crystal & space group & theory & result & experiment \\
\hline
spinel cadmium thiochromite & - & HSE06 & calculated direct band gap 2.14 eV & - \\
C$_{11}$H$_{11}$NO$_{5}$Zn & P2$_{1}$ & HSE06 & calculated direct band gap 5.12 eV; calculated band gap including spin-orbit coupling 5.07 eV & - \\
ZrSi2O6 & C2/c & HSE06 & calculated direct band gap 6.01 eV; calculated density 3.37 g/cm3; energy relative to competing phases 70 meV atom⁻¹ & - \\
C16H16O6 & P-1 & HSE06 & calculated direct band gap 3.97 eV; calculated band gap including spin-orbit coupling 3.81 eV & - \\
calcium pyrotantalate (Ca$_{2}$Ta$_{2}$O$_{7}$) & Fd-3m & HSE06 & calculated direct band gap 3.79 eV; calculated band gap including spin-orbit coupling 3.75 eV & - \\
LaAg$_{2}$PuO$_{2}$Se$_{2}$ & P4mm & HSE06 & calculated direct band gap 1.94 eV & - \\
calcium tantalum oxynitride (CaTaO$_{2}$N) & Pmc2$_{1}$ & HSE06 & calculated direct band gap 2.74 eV; calculated band gap including spin-orbit coupling 2.64 eV; calculated smallest same-k valence-to-conduction gap with SOC 2.70 eV & CaTaO2N (perovskite, Pnma): optical gap 2.4 eV (powder, from absorption onset wavelength, diffuse reflectance), band gap 2.4 eV \\
CrBrF$_{6}$ & P2$_{1}$ & HSE06 & calculated direct band gap 4.93 eV & - \\
Ba2GeTe2Se2 & Pnma & HSE06 & calculated direct band gap 1.70 eV & - \\
K3Sr2NpS6 & C2/m & HSE06 & calculated direct band gap 2.05 eV & - \\
CsBi$_{2}$CuS$_{4}$ (cesium bismuth copper sulfide) & Cmc2$_{1}$ & HSE06 & calculated direct band gap 1.27 eV; calculated band gap including spin-orbit coupling 0.63 eV; calculated smallest same-k valence-to-conduction gap with SOC 0.65 eV & - \\
Na$_{8}$P$_{8}$O$_{24}$·6H$_{2}$O & P-1 & HSE06 & calculated direct band gap 6.81 eV; calculated band gap including spin-orbit coupling 6.77 eV & - \\